Simulation summary

crystal  space group  method  result
CaY2Au3  P4/mmm, #123  PET-OMat-S (machine-learned potential)  unit cell volume 143.1 Å³; number of atoms in the cell 6
CaZnCd2O4  P-42m, #111  DFT (LDA)  unit cell volume (8 atoms) 117.4 Å³
Zr2AgIn  P4/mmm, #123  DFT-r2SCAN  unit cell volume (Z = 1) 83.18 Å³; volume per atom 20.80 Å³
Ga4In3P5As2  R3m, #160  PET-MAD-S 1.6 (machine-learned potential)  unit cell volume (hexagonal axes) 978.0 Å³; number of formula units Z 3
ZrNbAl3Ga  R3m, #160  DFT-HSE06  unit cell volume (hexagonal axes, 18 atoms) 295.0 Å³
Rh3PtAl4  Pmmm, #47  BEEF-vdW  unit cell volume 111.6 Å³; number of formula units Z 1
calcium bromide  R-3m, #166  DFT (LDA)  unit cell volume (hexagonal axes, 9 atoms) 269.4 Å³
Hf2P3I3  Pm, #6  PBE+D3(BJ)  unit cell volume (8 atoms) 201.5 Å³